orthorhombic perovskite ZrSrO₃ (space group Pnma), -1% biaxial strain in the (001) plane; DFT (r2SCAN); d_max from O to its first coordination shell 2.098 Å; ε_zz (z normal to the (001) plane) 0.795 %
Ag2CO3 (space group P21/m), at 8 GPa; DFT (r2SCAN); d_max from O to its first coordination shell 1.300 Å; volume strain ε_V -10.44 %
ordered Hf₀.₇₅Ti₀.₂₅O₂ (space group C2/m), -2.4% biaxial strain in the (001) plane; DFT (r2SCAN); d_max from O to its first coordination shell 2.091 Å; ε_zz (z normal to the (001) plane) 2.870 %